DFT results

Cu(111) deposited on LaInO3(001) by r2SCAN+rVV10 (remark: this method failed a lab check: a work of adhesion's change between two substrates) => interfacial cleavage energy 1.41 J m⁻², adhesion work (no more than twice the surface energy of the metal) 1.41 J m⁻², angle of contact 104 degrees
NaCl(100) on a CsAu(100) substrate by r2SCAN+rVV10 => work of separation (WoS) 0.221 J m⁻², smallest cross-interface atomic separation 3.07 Å, potential step due to the interface dipole -1.06 eV
R-3c Fe2O3(0001) on P6322 BaAl2O4(10-10), fit 2 by r2SCAN+rVV10 => work of separation (WoS) 2.20 J m⁻², smallest cross-interface atomic separation 1.84 Å, potential step due to the interface dipole -0.368 eV
TaS3(10-2) on a LaTe(100) substrate by r2SCAN+rVV10 => work of separation (WoS) 1.70 J m⁻², smallest cross-interface atomic separation 2.75 Å, contact potential difference Φ(TaS3) − Φ(LaTe) 1.98 eV